Computed values

formula; space group; case; measured; functional; remark; result
Pr4As3; I-43d; -; -; r²SCAN+rVV10; metallic, and in good metals electrons carry most of the heat; "ratio of bulk modulus to shear modulus 2.16; longitudinal sound velocity vL 4.13 km/s; shear sound velocity 2.21 km/s; average elastic wave velocity vm 2.47 km/s; Debye temperature (ΘD) 246 K; glass limit of κ_lat 0.53 W/mK"
Zn2InPN4; Pmn21; -; -; r2SCAN; -; "effective electron mass in the a direction 0.24 m_0; electron effective mass along c 0.28 m_0; effective electron mass in the b direction 0.31 m_0"
Ca3U2PuN6; C2/m; -; -; r2SCAN; -; "mean Bader atomic volume of calcium 12.6 Å^3; mean Bader atomic volume of uranium 17.0 Å^3; mean Bader atomic volume of plutonium 18.1 Å^3; mean Bader atomic volume of nitrogen 15.5 Å^3"
PuBr3F; P1; -; -; r²SCAN+rVV10; -; "electron effective mass for density of states calculations 14 m_0; electron effective density of states (Nc) at 300 K 1.3e+21 cm^-3; splitting between the lowest CB and the next like-spin CB 0.04 eV; opposite-spin CB edge relative to the overall CB minimum 1.20 eV; mh 3.1 m_0; hole DOS mass mdh 4.1 m_0"
LaY2AlC; P4/mmm; -; -; r2SCAN; -; "interband ε2 at 3 eV 9.2; interband ε2 at 5 eV 5.9"
CaNpO2(SeO3)2; P-1; -; -; r2SCAN; -; magnitude of the Np spin magnetic moment with spin-orbit coupling 0.73 μ_B
PtCuAl2; Cmme; -; -; HSEsol+SOC; -; calculated energy band gap 0.0 eV
Sb2O5; C2/c; -; formation enthalpy -971.9 kJ/mol (298 K); MS2; -; E_f -1.3 eV atom⁻¹
Ca3PBrCl2; P4/mmm; -; -; BEEF-vdW; -; atomic volume 28 Å^3/atom
amorphous Zn0.74W0.2In0.06O1.43; -; -; -; r²SCAN+rVV10; a learned potential made the glass; "constant-volume specific heat (harmonic approximation, 500 K) 0.474 J/(g K); constant-volume specific heat (harmonic approximation, 600 K) 0.489 J/(g K)"
tetragonal Rh2CoSb; -; -; -; r2SCAN; -; "C_abs/V of a small sphere in water (400–700 nm) 12 μm²/μm³; C_abs/V of a small sphere in water (700–1350 nm) 4.9 μm²/μm³"
RhAg3Pd2; P4/mmm; -; -; r²SCAN-L; -; "electronic density of states near the Fermi level (within about 0.2 eV) 0.747 states/eV per atom; spin polarisation in the vicinity of the Fermi level -40.14 %; highest spin moment of any atom 0.809 μ_B"
BaAu2Te2; Pnma; -; -; r²SCAN+rVV10 shifted to the HSE06 gap; -; "index of refraction along a at a wavelength of 589 nm 4.50; refractive index nb at 589 nm 3.55; refractive index at 589 nm for light polarized along c 4.34"
La3Ga2Al9; Immm; -; -; r2SCAN; -; "unscreened free-carrier plasma energy ħω_p 3.99 eV; minimum principal-axis bare plasma energy ħω_p,min 3.75 eV; lowest plasmon energy 13.62 eV; localised surface plasmon Q factor (−ε1/ε2) for 633 nm light 0.24; solar absorptance αs (opaque) 33 %; visible transmittance T_vis at a film thickness of 10 nm 16 %"
rock salt SrO; -; -1.6% [111] uniaxial strain; -; r2SCAN; -; "strain energy 1.880 meV/atom; uniaxial normal stress (compression negative) -2.158 GPa"
YMg2Au; Cmcm; -; -; r2SCAN; -; "electron occupation of the 4d subshell per yttrium atom 2.4; centre of gravity of the occupied Y 4d states with respect to the Fermi energy -1.78 eV; electron occupation of the 5d subshell per gold atom 9.7; centre of gravity of the occupied Au 5d states with respect to the Fermi energy -5.31 eV"
Ta3Ru; Cmcm; -; -; r2SCAN; -; "shortest Ta–Ru bond length 2.77 angstrom; nearest-neighbour spacing d(Ta–Ta) 2.78 angstrom"
LuScTi4Co6; I4/mmm; at 7.5 GPa; -; PBEsol; -; lowest zone-center optical phonon frequency (negative if imaginary) 87.01 cm^-1
Hf2Ga; I4/mcm; -; -; r2SCAN; -; "Tc (μ* = 0.10) 2.4 K; Tc (μ* = 0.16) 0.87 K"
CsCl-type TlI; Pm-3m; electron transport; -; r²SCAN + spin-orbit coupling; The undoped crystal's own electrons and holes change the coefficient by 10 μV/K or more up to 10¹⁸ per cm³ at 900 K, and the second set's often at heavier doping and lower temperature too. Those values hang on the gap, and on giving electrons and holes the same relaxation time. r2SCAN usually makes a gap too narrow. HSE06 gives these bands a gap of 1.26 eV; "Seebeck coefficient at 600 K and a carrier concentration of 1e+18 cm⁻³ -418 uV/K; Seebeck coefficient at 600 K and a carrier concentration of 1e+19 cm⁻³ -227 uV/K; Seebeck coefficient at 600 K and a carrier concentration of 1e+20 cm⁻³ -80 uV/K"
CuAlSiSe4; I-4; electrons; -; HSE06 + spin-orbit coupling; -; "Seebeck coefficient at 300 K and a carrier concentration of 1e+18 cm⁻³ -551 uV/K; Seebeck coefficient at 300 K and a carrier concentration of 1e+19 cm⁻³ -353 uV/K; Seebeck coefficient at 300 K and a carrier concentration of 1e+20 cm⁻³ -162 uV/K; Seebeck coefficient at 300 K and a carrier concentration of 1e+21 cm⁻³ -51 uV/K"
Cs2PtICl3; Amm2; -; -; r²SCAN+rVV10; -; E_f -1.5 eV atom⁻¹
half-Heusler HfCoBi; -; -; -; r2SCAN; -; electron effective mass 1.20 m_0
Mg2VO2(BO3); Pbam; -; -; r²SCAN+U; -; "size of the B NMR quadrupolar coupling CQ 2.68 MHz; highest ν_NQR(B) 1.34 MHz"